DFT results

## YBO3 in P-1
r2SCAN shifted to the HSE06 gap results
direct absorption onset at α = 1 μm⁻¹: 7.36 eV
calculated onset–gap separation (E<sub>onset</sub> − E<sub>gap</sub>): 0.16 eV
direct absorption onset at α = 10 μm⁻¹: 7.78 eV
direct optical absorption coefficient α at λ = 589 nm: 0.00 per μm
η<sub>max</sub> of an ideal 0.5 μm thick solar cell (direct transitions only): 0.0 %

## RbKPbF<sub>6</sub> in P-31c
r2SCAN shifted to the HSE06 gap results
direct absorption onset at α = 1 μm⁻¹: 6.15 eV
calculated onset–gap separation (E<sub>onset</sub> − E<sub>gap</sub>): 0.28 eV
direct absorption onset at α = 10 μm⁻¹: 6.37 eV
direct optical absorption coefficient α at λ = 589 nm: 0.00 per μm
η<sub>max</sub> of an ideal 0.5 μm thick solar cell (direct transitions only): 0.0 %

## Fr<sub>2</sub>CdS<sub>2</sub> in Ibam
r2SCAN+rVV10 shifted to the HSE06 gap results
direct absorption onset at α = 1 μm⁻¹: 3.01 eV
calculated onset–gap separation (E<sub>onset</sub> − E<sub>gap</sub>): 0.12 eV
direct absorption onset at α = 10 μm⁻¹: 4.11 eV
direct optical absorption coefficient α at λ = 589 nm: 0.00 per μm
η<sub>max</sub> of an ideal 0.5 μm thick solar cell (direct transitions only): 4.2 %

## CsLiUCl<sub>6</sub> in P312
r2SCAN+U shifted to the HSE06 gap results
direct absorption onset at α = 1 μm⁻¹: 3.32 eV
calculated onset–gap separation (E<sub>onset</sub> − E<sub>gap</sub>): 0.03 eV
direct absorption onset at α = 10 μm⁻¹: 4.88 eV
direct optical absorption coefficient α at λ = 589 nm: 0.00 per μm
η<sub>max</sub> of an ideal 0.5 μm thick solar cell (direct transitions only): 0.5 %

## KNaTe in Pnma
r2SCAN+rVV10 shifted to the HSE06 gap results
direct absorption onset at α = 1 μm⁻¹: 2.98 eV
calculated onset–gap separation (E<sub>onset</sub> − E<sub>gap</sub>): 0.09 eV
direct absorption onset at α = 10 μm⁻¹: 3.92 eV
direct optical absorption coefficient α at λ = 589 nm: 0.00 per μm
η<sub>max</sub> of an ideal 0.5 μm thick solar cell (direct transitions only): 4.9 %

## Ba<sub>3</sub>PbO<sub>4</sub> in C2/m
r2SCAN shifted to the HSE06 gap results
direct absorption onset at α = 1 μm⁻¹: 4.00 eV
calculated onset–gap separation (E<sub>onset</sub> − E<sub>gap</sub>): 0.90 eV
direct absorption onset at α = 10 μm⁻¹: 4.12 eV
direct optical absorption coefficient α at λ = 589 nm: 0.00 per μm
η<sub>max</sub> of an ideal 0.5 μm thick solar cell (direct transitions only): 0.0 %

## RbNiPO<sub>4</sub> in R-3
r2SCAN+U shifted to the HSE06 gap results
direct absorption onset at α = 1 μm⁻¹: 5.39 eV
calculated onset–gap separation (E<sub>onset</sub> − E<sub>gap</sub>): 0.00 eV
direct absorption onset at α = 10 μm⁻¹: 5.74 eV
direct optical absorption coefficient α at λ = 589 nm: 0.00 per μm
η<sub>max</sub> of an ideal 0.5 μm thick solar cell (direct transitions only): 0.0 %

## C<sub>3</sub>H<sub>6</sub>NNaO<sub>4</sub> in P2<sub>1</sub>/c
r2SCAN+rVV10 shifted to the HSE06 gap results
direct absorption onset at α = 1 μm⁻¹: 5.00 eV
calculated onset–gap separation (E<sub>onset</sub> − E<sub>gap</sub>): 0.01 eV
direct absorption onset at α = 10 μm⁻¹: 5.06 eV
direct optical absorption coefficient α at λ = 589 nm: 0.00 per μm
η<sub>max</sub> of an ideal 0.5 μm thick solar cell (direct transitions only): 0.0 %

## BaEr2NiO5 in Immm
r2SCAN+U shifted to the HSE06 gap results
remark: 4f levels left out
direct absorption onset at α = 1 μm⁻¹: 4.59 eV
calculated onset–gap separation (E<sub>onset</sub> − E<sub>gap</sub>): 0.92 eV
direct absorption onset at α = 10 μm⁻¹: 5.06 eV
direct optical absorption coefficient α at λ = 589 nm: 0.00 per μm
η<sub>max</sub> of an ideal 0.5 μm thick solar cell (direct transitions only): 0.0 %

## C<sub>12</sub>H<sub>12</sub>N<sub>6</sub>O<sub>8</sub> in P2<sub>1</sub>/c
r2SCAN+rVV10 shifted to the HSE06 gap results
direct absorption onset at α = 1 μm⁻¹: 3.53 eV
calculated onset–gap separation (E<sub>onset</sub> − E<sub>gap</sub>): 0.03 eV
direct absorption onset at α = 10 μm⁻¹: 3.53 eV
direct optical absorption coefficient α at λ = 589 nm: 0.00 per μm
η<sub>max</sub> of an ideal 0.5 μm thick solar cell (direct transitions only): 1.2 %

## RbBaCuCl<sub>4</sub> in P2<sub>1</sub>/m
r2SCAN+rVV10 shifted to the HSE06 gap results
direct absorption onset at α = 1 μm⁻¹: 4.69 eV
calculated onset–gap separation (E<sub>onset</sub> − E<sub>gap</sub>): 0.31 eV
direct absorption onset at α = 10 μm⁻¹: 5.56 eV
direct optical absorption coefficient α at λ = 589 nm: 0.00 per μm
η<sub>max</sub> of an ideal 0.5 μm thick solar cell (direct transitions only): 0.0 %

## ScInWO<sub>6</sub> in P-31c
r2SCAN shifted to the HSE06 gap results
direct absorption onset at α = 1 μm⁻¹: 4.45 eV
calculated onset–gap separation (E<sub>onset</sub> − E<sub>gap</sub>): 0.41 eV
direct absorption onset at α = 10 μm⁻¹: 4.75 eV
direct optical absorption coefficient α at λ = 589 nm: 0.00 per μm
η<sub>max</sub> of an ideal 0.5 μm thick solar cell (direct transitions only): 0.0 %